We ran hybrid DFT (HSE06) on Dy2CdGe2 (P4/mbm) and found that its undoped Seebeck coefficient (a, 300 K) is 6 μV/K, its undoped Seebeck coefficient (a, 600 K) is 13 μV/K, its undoped Seebeck coefficient (a, 900 K) is 22 μV/K, its undoped Seebeck coefficient (c, 300 K) is -8 μV/K, its undoped Seebeck coefficient (c, 600 K) is -15 μV/K and its undoped Seebeck coefficient (c, 900 K) is -19 μV/K.

We ran DFT (r2SCAN) on Ca3SbN (Pm-3m) and found that its rms displacement along one axis at 0 K (Ca) is 0.052 Å, its rms displacement along one axis at 0 K (Sb) is 0.039 Å and its rms displacement along one axis at 0 K (N) is 0.058 Å.

We ran PET-MAD-S 1.6 (machine-learned potential) on RbLi₂As (R3̄m) and found that its lowest optical phonon at the zone centre (negative if imaginary) is 44.92 cm⁻¹, its mean lattice thermal conductivity at 300 K is 1.732 W/(m K), its lattice thermal conductivity across the c axis at 300 K is 2.315 W/(m K), its lattice thermal conductivity along the c axis at 300 K is 0.566 W/(m K) and its mean lattice thermal conductivity at 300 K with a single isotope of each element is 1.773 W/(m K).

When Hg₃H₂As₂O₈ (C2/c) is calculated with r2SCAN+rVV10, the bulk modulus is 51 GPa.

When ferric oxide (Fe₂O₃) (Pnnm) is calculated with hybrid DFT (HSE06), the computed least direct gap is 4.14 eV and the density is 3.32 g/cm³. When Fe2O3 (R-3c) is measured, the density is 5.25 g/cm³ (288 to 293 K). When Fe2O3 (corundum, R-3c) is measured, the smallest direct gap is 2.58 eV (photoelectrochemical spectral response).

We ran DFT (r2SCAN) on SrFeOS (P2₁/m) and found that its gap slope with pressure is 13.0 meV/GPa, its computed gap slope with log volume is -0.93 eV, its computed least direct gap slope with log volume is -0.81 eV, its log moment slope with log volume is 0.07 and its hydrostatic bulk modulus is 71.7 GPa.

When IrO2 (P42/mnm) (-1% uniaxial strain along [100]) is calculated with DFT (LDA), the density of states within about 0.2 eV of the Fermi level is 0.468 states/eV per atom, the energy relative to the unstrained cell is 0.300 meV/atom and the uniaxial stress, positive in tension is -0.823 GPa.

When thallium(I) telluride (Tl₂Te) (P3̄m1) is calculated with HSE06+D3, the computed band gap with spin-orbit coupling is 0.00 eV and the energy above competing phases is 9 meV/atom.